Computed values

Q: What does HSE06 give for RhCo3Ni2Ga6 (space group I4/mmm) (-1.5% biaxial strain in the (110) plane)?
A: The net magnetization is 0.37 μ_B/atom.

Task: estimate the r2SCAN result for orthorhombic Fe<sub>6</sub>RhPd<sub>5</sub> (space group #71).
Answer: net magnetization 1.80 μ_B/atom